DFT results

formula, symmetry, theory, result
CaAcPuO6, P-31c, r²SCAN+U, field gradient Vzz (O) 5.08 ×10²¹ V/m²; field gradient's asymmetry (O) 0.05; quadrupole coupling size (O) 3.15 MHz; highest NQR line (O) 0.943 MHz
Hf2Rh2Cu2InAl, P-4m2, r²SCAN, field gradient Vzz (Rh) -1.17 ×10²¹ V/m²; field gradient's asymmetry (Rh) 0.21; field gradient Vzz (Cu) 0.65 ×10²¹ V/m²; field gradient's asymmetry (Cu) 0.33; quadrupole coupling size (Cu) 3.47 MHz; highest NQR line (Cu) 1.77 MHz